First-principles data

tetragonal Cu$_4$IBr$_2$Cl (P$\bar{4}$2m, tetragonal)
functional: r²SCAN+rVV10
formation energy: -0.33 eV/atom

orthorhombic CsAuSb (Cmce, orthorhombic)
functional: HSE06
calculated band gap: 1.14 eV